| Compound | Space group | Functional | Result |
|---|---|---|---|
| CsCl-type ScIr | - | r2SCAN | mean Bader basin volume (Sc) 9.4 Å³; mean Bader basin volume (Ir) 23.7 Å³ |
| hafnium telluride HfTe5 | Cm, no. 8 | r2SCAN+rVV10 | mean Bader basin volume (Hf) 14.4 Å³; mean Bader basin volume (Te) 36.0 Å³ |
| rubidium thallium osmium oxide Rb3TlOs2O8 | P-3m1, no. 164 | r2SCAN | mean Bader basin volume (Rb) 26.9 Å³; mean Bader basin volume (Tl) 26.6 Å³; mean Bader basin volume (Os) 14.5 Å³; mean Bader basin volume (O) 18.3 Å³ |
| AgAuBi6 intermetallic | R-3, no. 148 | r2SCAN+rVV10 | mean Bader basin volume (Ag) 22.6 Å³; mean Bader basin volume (Au) 25.7 Å³; mean Bader basin volume (Bi) 30.0 Å³ |
| SrCa5Mg4 | P4/mmm | r2SCAN | mean Bader basin volume (Sr) 34.7 Å³; mean Bader basin volume (Ca) 24.4 Å³; mean Bader basin volume (Mg) 48.2 Å³ |
| C5H7CdCl2N3O3 | P-1, no. 2 | r2SCAN+rVV10 | mean Bader basin volume (Cd) 15.8 Å³; mean Bader basin volume (C) 7.6 Å³; mean Bader basin volume (O) 16.9 Å³; mean Bader basin volume (N) 14.0 Å³; mean Bader basin volume (H) 3.3 Å³; mean Bader basin volume (Cl) 32.8 Å³ |
| strontium tungsten oxide Sr5W3O14 | Cc, no. 9 | r2SCAN | mean Bader basin volume (Sr) 16.8 Å³; mean Bader basin volume (W) 8.8 Å³; mean Bader basin volume (O) 14.7 Å³ |
| IrTeSe2 | P1, no. 1 | r2SCAN | mean Bader basin volume (Ir) 19.7 Å³; mean Bader basin volume (Te) 28.3 Å³; mean Bader basin volume (Se) 25.1 Å³ |
| LaRhCuZn intermetallic | R3m, no. 160 | r2SCAN | mean Bader basin volume (La) 23.0 Å³; mean Bader basin volume (Rh) 22.5 Å³; mean Bader basin volume (Cu) 17.0 Å³; mean Bader basin volume (Zn) 15.7 Å³ |
| CdBiSb | P3m1 | r2SCAN+rVV10 | mean Bader basin volume (Cd) 23.9 Å³; mean Bader basin volume (Bi) 31.9 Å³; mean Bader basin volume (Sb) 31.5 Å³ |
| Ti3Al5 intermetallic | I4/mmm, no. 139 | r2SCAN | mean Bader basin volume (Ti) 12.6 Å³; mean Bader basin volume (Al) 17.7 Å³ |
| Sr3Pd2Sn4 intermetallic | C2/m, no. 12 | r2SCAN | mean Bader basin volume (Sr) 19.5 Å³; mean Bader basin volume (Pd) 28.9 Å³; mean Bader basin volume (Sn) 31.9 Å³ |
| LaMnRu intermetallic | Imma, no. 74 | r2SCAN | mean Bader basin volume (La) 21.6 Å³; mean Bader basin volume (Mn) 16.2 Å³; mean Bader basin volume (Ru) 22.5 Å³ |
| La3Pd2CuIn3 intermetallic | P-62m, no. 189 | r2SCAN | mean Bader basin volume (La) 22.9 Å³; mean Bader basin volume (Pd) 25.9 Å³; mean Bader basin volume (Cu) 18.3 Å³; mean Bader basin volume (In) 25.3 Å³ |
| Ca2MgPt3Al4 intermetallic | P-4m2, no. 115 | r2SCAN | mean Bader basin volume (Ca) 13.8 Å³; mean Bader basin volume (Mg) 6.6 Å³; mean Bader basin volume (Pt) 37.4 Å³; mean Bader basin volume (Al) 11.6 Å³ |
| Sc3Au11 intermetallic | Immm, no. 71 | r2SCAN | mean Bader basin volume (Sc) 10.9 Å³; mean Bader basin volume (Au) 21.2 Å³ |
| europium thorium fluoride EuThF6 | Cmme, no. 67 | r2SCAN | mean Bader basin volume (Eu) 19.4 Å³; mean Bader basin volume (Th) 16.7 Å³; mean Bader basin volume (F) 15.5 Å³ |
| KLiSe2 | I-42d | r2SCAN+rVV10 | mean Bader basin volume (K) 23.8 Å³; mean Bader basin volume (Li) 3.7 Å³; mean Bader basin volume (Se) 42.3 Å³ |
| SrYAu2Ge2 | P-3m1 | r2SCAN | mean Bader basin volume (Sr) 19.6 Å³; mean Bader basin volume (Y) 15.7 Å³; mean Bader basin volume (Au) 28.1 Å³; mean Bader basin volume (Ge) 24.2 Å³ |
| TlSr2TaO6 | P21/c | r2SCAN | mean Bader basin volume (Tl) 15.0 Å³; mean Bader basin volume (Sr) 16.3 Å³; mean Bader basin volume (Ta) 8.9 Å³; mean Bader basin volume (O) 13.9 Å³ |
| vanadium fluoride VF4 | P21/c, no. 14 | r2SCAN+U+rVV10 | mean Bader basin volume (V) 6.6 Å³; mean Bader basin volume (F) 13.4 Å³ |
| lanthanum yttrium telluride LaY3Te4 | Cmmm, no. 65 | r2SCAN+rVV10 | mean Bader basin volume (La) 24.1 Å³; mean Bader basin volume (Y) 17.5 Å³; mean Bader basin volume (Te) 41.0 Å³ |
| CaPt2Zn3 | P6/mmm | r2SCAN | mean Bader basin volume (Ca) 13.6 Å³; mean Bader basin volume (Pt) 23.8 Å³; mean Bader basin volume (Zn) 14.8 Å³ |
| barium antimonide Ba2Sb3 | Immm, no. 71 | r2SCAN+rVV10 | mean Bader basin volume (Ba) 29.3 Å³; mean Bader basin volume (Sb) 40.0 Å³ |